DFT results

Compound & Space group & Case & observed & Theory & Remark & Result \\
\hline
tetragonal Zn₃P₂ (100)/cubic Si (110), coincidence cell 3 & - & - & - & r2SCAN+rVV10 & - & work of separation W_sep 2.41 J/m²; shortest nearest-neighbour distance across the interface 2.27 Å; interface dipole -0.404 eV \\
α-quartz SiO2 & P3221 & Al on Si's site next to Mg on Si's site & - & r2SCAN & the host may rearrange around Al_Si–Mg_Si(+1); the host may rearrange around Mg_Si(+1); a lower state of Mg_Si(+1) may be missing & pairing energy (Al_{Si}⁰ + Mg_{Si}⁺ ⇌ (Al_{Si}–Mg_{Si})⁺, isolated defects minus complex) 1.36 eV \\
orthorhombic YCuAl₂ & Cmcm & - & - & r2SCAN & - & principal component of the electric field gradient at the yttrium site 3.64 ×10²¹ V/m²; asymmetry parameter η of the Y EFG tensor 0.33; principal component of the electric field gradient at the copper site 1.23 ×10²¹ V/m²; asymmetry parameter η of the Cu EFG tensor 0.60; absolute value of the nuclear quadrupole coupling constant of copper 6.54 MHz; highest zero-field quadrupole resonance frequency of the Cu nuclei 3.46 MHz \\
Zr6C5 & C2/m & - & - & PBEsol & - & Debye temperature from elastic constants 648.6 K \\
fcc Cu (110)/orthorhombic Ta₃S₂ (010) & - & - & - & r2SCAN+rVV10 & - & work of separation W_sep 1.13 J/m²; shortest nearest-neighbour distance across the interface 2.12 Å; contact potential Vc -0.480 eV \\
monoclinic C₇H₅ClN₂O & P2₁/c & - & - & r2SCAN+rVV10 shifted to the HSE06 gap & - & refractive index for 589 nm light polarised parallel to the b-axis 1.63; principal refractive index at 589 nm (axis close to the bc-plane normal) 1.86; n(589 nm) at 10° from c 2.19 \\
orthorhombic La₃CuZn₂ & Cmmm & - & - & r2SCAN & - & color coordinate L* 82; a* -3; yellowness (b*) 0.00; chroma (C*ab) 3 \\
monoclinic NaHgBrF₂ & P2₁/m & - & - & r2SCAN+rVV10 & - & absolute value of the nuclear quadrupole coupling constant of bromine 289 MHz; highest zero-field quadrupole resonance frequency of the Br nuclei 145 MHz \\
YPt₂/BP (001) interface & - & - & - & r2SCAN with HSE06 band edges & this method failed its lab check & Schottky barrier to the conduction band 1.02 eV; Schottky barrier to the valence band 0.93 eV \\
C18H6Ca3O12 & R-3 & - & - & r2SCAN+rVV10 & - & avg. Bader vol. (Ca) 12.1 Å3; avg. Bader vol. (H) 6.3 Å3; avg. Bader vol. (C) 8.6 Å3; avg. Bader vol. (O) 17.4 Å3 \\
orthorhombic Sc₂TeSe₂ & Immm & at 600 K & - & r2SCAN+rVV10 & - & κ_lat (a axis) 3.3 W m⁻¹ K⁻¹; κL along b 3.6 W m⁻¹ K⁻¹; κph ∥ c 2.1 W m⁻¹ K⁻¹ \\
tetragonal Sc₅Co₂Ge & I4/mcm & - & - & r2SCAN & - & mean net atomic charge of Sc from Bader analysis 1.37 e; mean net atomic charge of Co from Bader analysis -2.12 e; mean net atomic charge of Ge from Bader analysis -2.60 e \\
film of La₀.₉Be₀.₁O₁.₄₅ on 4H-SiC & - & - & - & r2SCAN with hybrid band edges & a learned potential made the glass & valence band offset (barrier for holes from 4H-SiC into La₀.₉Be₀.₁O₁.₄₅) 1.889 eV \\
hexagonal NaBaCe₂(CO₃)₄F & P6₃/mmc & - & - & r2SCAN+U & - & principal component of the electric field gradient at the sodium site -0.84 ×10²¹ V/m²; asymmetry parameter η of the Na EFG tensor 0.00; absolute value of the nuclear quadrupole coupling constant of sodium 2.12 MHz; highest zero-field quadrupole resonance frequency of the Na nuclei 1.06 MHz; principal component of the electric field gradient at the barium site 8.44 ×10²¹ V/m²; asymmetry parameter η of the Ba EFG tensor 0.00 \\
cubic CaO (100) grown on cubic Si (111), coincidence cell 3 & - & - & - & r2SCAN+rVV10 with HSE06 band edges & - & valence band offset Ev(CaO) − Ev(Si) -3.71 eV; conduction band offset Ec(CaO) − Ec(Si) 0.486 eV \\
monoclinic Sr₄Ca₄CuCo₇O₂₄ & Cm & - & - & r2SCAN+U & - & formation enthalpy -1.83 eV/atom \\
orthorhombic TaCoPd & Cmcm & - & - & r2SCAN+SOC & - & Co orbital moment for magnetization along the c axis 0.079 μ_B; Pd orbital moment for magnetization along the c axis 0.005 μ_B; m_orb(Ta) for M ∥ b -0.011 μ_B; m_orb(Co) for M ∥ b 0.073 μ_B; m_orb(Pd) for M ∥ b 0.004 μ_B \\
monoclinic SrZn(SeO₃)₂ & P2₁/c & - & SrZn(SeO3)2 (monoclinic): density = 4.35 g/cm³ (calculated from X-ray cell) & r2SCAN & - & distance to the convex hull 0.0 meV/atom; cohesive energy 4.17 eV/atom; volumetric mass density 4.30 g/cm^3 \\
MnRhCuGa & F-43m & - & - & r2SCAN & - & Drude plasma energy ħΩ_p 4.43 eV; root-mean-square Fermi velocity 5.12 ×10⁵ m/s; λ × ρ0 13.4 ×10⁻¹⁶ Ω m² \\
tetragonal Mo₂MnGaN & P4/mmm & - & - & r2SCAN+SOC & - & magnetocrystalline anisotropy constant -1.50 MJ/m³; anisotropy energy E_ani -0.61 meV per magnetic atom; spin magnetization μ₀M 0.39 T \\
monoclinic Nb₃VS₁₀ & Pm & - & - & r2SCAN+D3(BJ) & - & formation enthalpy -0.87 eV/atom \\
MgZn2Se3 & I-4m2 & - & - & WC & - & minimum optical phonon frequency ω_min at the Γ point (imaginary modes negative) 59.90 cm-1 \\
RbNaPtS2 & Cmc21 & - & - & r2SCAN & - & rubidium 4p occupation number per atom 6.0; rubidium 4p band centre (filled states only, valence band top at zero) -11.02 eV; platinum 5d occupation number per atom 8.7; platinum 5d band centre (filled states only, valence band top at zero) -2.75 eV; sulfur 3p occupation number per atom 4.9; sulfur 3p band centre (filled states only, valence band top at zero) -2.99 eV \\
hexagonal La₅InAl₅ & P6̄m2 & - & - & r2SCAN & - & optical absorption per unit volume of a small spherical particle in water between 400 and 700 nm 14 μm²/μm³; optical absorption per unit volume of a small spherical particle in water between 700 and 1350 nm 4.3 μm²/μm³ \\
tetragonal SrRu₂Ge₂B & P4/mmm & - & - & r2SCAN & metallic, and in good metals electrons carry most of the heat & electronic thermal conductivity at room temperature from the Wiedemann–Franz law (PBEsol) 19 W m⁻¹ K⁻¹; K/G 1.44; longitudinal sound velocity 5.78 km/s; transverse speed of sound 3.47 km/s; Debye-averaged speed of sound 3.84 km/s; Debye temperature θD 449 K; κph,min 1.1 W m⁻¹ K⁻¹ \\
Pd(111) on Li2CO3(001) (zabuyelite structure) & - & - & - & r2SCAN+rVV10 with HSE06 band edges & - & Schottky barrier to the conduction band 4.48 eV \\
tetragonal NpPd₂Si₂ & I4/mmm & (103) slab, outermost layer Pd, subsurface Si & - & r2SCAN & - & Pd surface-atom displacement along the outward normal, referenced to the slab center -0.27 Å \\
MnCuAuZn & F-43m & - & - & r2SCAN & - & imaginary part of the dielectric constant due to interband transitions at 0.5 eV 58; imaginary part of the dielectric constant due to interband transitions at 0.75 eV 16; imaginary part of the dielectric constant due to interband transitions at 1 eV 13; imaginary part of the dielectric constant due to interband transitions at 1.25 eV 23; imaginary part of the dielectric constant due to interband transitions at 1.5 eV 8.9; imaginary part of the dielectric constant due to interband transitions at 2 eV 4.3 \\
monoclinic Zr₃MoN₆ & P2₁ & - & - & r2SCAN & - & volumetric mass density 5.97 g/cm^3; E_hull (compound itself excluded from the hull) 70 meV/atom; cohesive energy 6.47 eV/atom \\
orthorhombic Eu₂AuGe₃ & Fmmm & - & - & r2SCAN & - & imaginary part of the dielectric constant due to interband transitions at 0.5 eV 36; imaginary part of the dielectric constant due to interband transitions at 0.75 eV 26; imaginary part of the dielectric constant due to interband transitions at 1 eV 25; imaginary part of the dielectric constant due to interband transitions at 1.25 eV 19; imaginary part of the dielectric constant due to interband transitions at 1.5 eV 15; imaginary part of the dielectric constant due to interband transitions at 2 eV 18 \\
monoclinic PdSeO₃ & C2/m & N substitutional on O, site 4i at 0.11 0 0.87 & - & r2SCAN+rVV10 with HSE06 band edges & - & number of unpaired electrons per defect of charge 0 1; number of unpaired electrons per defect of charge -1 0.00 \\
TaNbC2 & P63/mmc & - & - & r2SCAN & - & formation enthalpy -0.69 eV/atom \\